First-principles data

With r2SCAN meta-GGA, we obtain for tetragonal WFe4NiAl4 (space group P4/nmm, No. 129) (remark: the magnetic order is undecided) an energy change from FM to the most stable non-FM ordering of 0.0 meV per magnetic atom.
With r²SCAN+rVV10, we obtain for tetragonal Ra3ScPo2S3 (space group P4/nmm, No. 129) (remark: the magnetic order is undecided) an energy change from FM to the most stable non-FM ordering of -1 meV per magnetic atom.
With r2SCAN meta-GGA, we obtain for LiMgTiOsO6 (space group R3) an energy change from FM to the most stable non-FM ordering of -67 meV per magnetic atom.
Calculations on rhombohedral Li7Ba2Pd (space group R3m, No. 160) with r2SCAN meta-GGA yield an energy change from FM to the most stable non-FM ordering of 19 meV per magnetic atom.